Compound; Symmetry; Case; Method; Surface ionization potential (IP) [eV]
cubic rubidium hexafluorotitanate(IV); Fm-3m, No. 225; (110) facet, 2 F termination above Rb2TiF2, from the bulk band edges; DFT-r2SCAN; 9.2